DFT-PBEsol run on PbSnSTe in P1, Se substituting for Te (next to 2 Pb and 4 Sn), 1 in 8 finished: energy of substitution = -0.3 eV